{"compound": "BeZn3S2Se2", "space_group": "R3m", "method": "PET-OMAD-S (machine-learned potential)", "bulk modulus [GPa]": 72}
{"compound": "CsLaCo2Br8", "space_group": "R-3", "method": "HSE06", "sizes of the largest moments within atomic spheres (Co) [μB]": 2.59}